r2SCAN meta-GGA run on AsI₆Li₂Tl (R3̄) finished: cell volume per atom = 38.1 Å3/atom
r²SCAN+rVV10 with HSE06 band edges run on Bi(0001) (R3̄m) contact to Ca₄P₂O(101) (I4/mmm) (remark: this method failed a lab check: a barrier's change between two metals on one substrate) finished: Schottky barrier Φ_n = 1.11 eV, Schottky barrier Φ_p = 0.93 eV
r2SCAN meta-GGA run on SrYAgSSe2 (Cmcm) finished: theoretical density = 5.330 g/cm^3, average nearest-neighbor distance = 2.691 Å, lattice parameter along the a axis = 4.160 Å, lattice constant b = 13.65 Å, c-axis lattice parameter = 10.41 Å, average distance from the Sr site to its 11 nearest neighbors = 3.399 Å
r2SCAN meta-GGA run on Ca₅GaSi₂ (I4/mcm) finished: volume dependence of the magnetic moment, ∂ln m/∂ln V = 0.47, bulk modulus of elasticity = 38.3 GPa
PET-OMAD-S (machine-learned potential) run on Ba3SrAg4Se6 (Cm) finished: wavenumber of the lowest-lying optical phonon at the Brillouin zone centre (negative if imaginary) = 38.25 cm^-1
r²SCAN+rVV10 run on amorphous germanium-tellurium-selenium-sulfur (13 at.% Ge, 11 at.% Te, 27 at.% Se and 49 at.% S) (remark: a learned potential made the glass) finished: vibrational specific heat (harmonic, T = 100 K) = 0.250 J/(g K), vibrational specific heat (harmonic, T = 150 K) = 0.308 J/(g K), vibrational specific heat (harmonic, T = 200 K) = 0.342 J/(g K), vibrational specific heat (harmonic, T = 250 K) = 0.363 J/(g K), vibrational specific heat (harmonic, T = 300 K) = 0.376 J/(g K), vibrational specific heat (harmonic, T = 400 K) = 0.391 J/(g K)
r²SCAN with HSE06 band edges run on AlO₃Sc perovskite (Pnma), Cr replacing Sc (Cr_Sc) finished: (+2/+3) triple donor level above the valence band = 0.54 eV, (+2/+3) triple donor level below the conduction band = 6.03 eV, (+1/+2) double donor level above the valence band = 0.80 eV, (+1/+2) double donor level below the conduction band = 5.77 eV, (0/+1) donor level above the valence band = 1.60 eV, donor ionization energy (0/+1) = 4.98 eV
r²SCAN+U run on Li3FeIn2O6 (C2/m) finished: m*_h,b = 3.0 m0, hole effective mass at 14 degrees from the direction perpendicular to the ab plane = 3.4 m0, hole band mass in a direction inclined at 14° to [100] = 13 m0
PBEsol+SOC run on FeLaO₃ (Imma) finished: net spin moment = 0.58 Bohr magnetons per atom [expt.: FeLaO3 (orthorhombic perovskite, Pnma): saturation moment per atom = 0.0088 μB (single crystal, in a saturating field, weak ferromagnetic moment of canted antiferromagnet, bulk)]
r²SCAN+rVV10 run on ordered In₂.₅Ga₀.₅Bi (Pbam) finished: unscreened free-electron (Drude) plasma energy = 6.15 eV, minimum unscreened ħω_p over polarizations = 5.46 eV, ħω of the lowest plasmon = 11.59 eV, Q_LSP (−ε′/ε″) at 633 nm = 1.3, solar absorptivity of the opaque material = 16 %, fraction of daylight transmitted by a 10-nm-thick film = 11 %
GGA-PBEsol run on SnTi₆Zn (P4/mmm), 1/1 SL finished: formation enthalpy = -0.23 eV atom⁻¹
r2SCAN meta-GGA run on Ga₃Ti₂Zn₃ (Pmmm) finished: real part of the dielectric constant at a wavelength of 633 nm = 9.8, imaginary part of the dielectric function at 633 nm = 21
r2SCAN meta-GGA run on Hf2Pd3Hg (P4mm) finished: mean Bader atomic volume of hafnium = 13.3 Å3, mean Bader atomic volume of palladium = 19.3 Å3, mean Bader atomic volume of mercury = 21.5 Å3
r²SCAN+rVV10 run on Ag₂HgS₂Se₂Sn (C2) finished: formation enthalpy = -0.28 eV atom⁻¹
GGA-PBEsol run on O₈SbScV₂ (P2) (remark: without LO-TO splitting) finished: maximum zone-center phonon frequency (no LO-TO splitting) = 923 cm^-1
RS-DDH run on GeO₄Sr₂ (I4/mmm), biaxially strained by +2% in the (001) plane, cell otherwise fixed finished: theoretical direct band gap = 5.550 eV
r2SCAN meta-GGA run on Ni₃S₃Zr (R3̄) finished: ρλ along the worst axis = 124 ×10⁻¹⁶ Ω m²
r2SCAN meta-GGA run on SrMgAu4Sn2 (R-3m) finished: 400–700 nm absorption cross section per volume of a sphere in water in the small-particle limit = 16 μm²/μm³, 700–1350 nm absorption cross section per volume of a sphere in water in the small-particle limit = 3.3 μm²/μm³
r²SCAN+rVV10 with HSE06 band edges run on Si(100) (Fd3̄m) covered by RbCl(100) (Fm3̄m), lattice match 4 finished: E_v(film) - E_v(substrate) = -4.07 eV, E_c(film) - E_c(substrate) = 1.10 eV
r2SCAN meta-GGA run on Ru₅Sc₆Si (Cmmm) finished: main component V_zz of the EFG tensor at Si = -0.11 ×10²¹ V/m², η of the EFG at Si = 0.21
HSE06 hybrid DFT run on Cu₂Mo₃Se₄ (P1̄) finished: theoretical band-gap energy = 0.00 eV
r²SCAN+rVV10 run on AgBa₂S₅U (Cmc2₁) finished: largest magnetic moment from the spin density integrated over an atomic sphere = 1.21 μB
r²SCAN+rVV10 and r²SCAN run on AgInSTe (I2₁2₁2₁) finished: vibrational frequency with the highest IR intensity = 290 cm^-1, intensity of the strongest IR band = 182 km/mol, total integrated IR intensity = 867 km/mol, highest infrared-active longitudinal optical mode frequency = 313 cm^-1
r2SCAN meta-GGA run on Ag₄Mg₆Sr (P6̄m2) finished: single-crystal elastic constant C11 = 66.8 GPa, single-crystal elastic constant C12 = 42.9 GPa, single-crystal elastic constant C13 = 40.4 GPa, single-crystal elastic constant C33 = 67.2 GPa, single-crystal elastic constant C44 = 23.0 GPa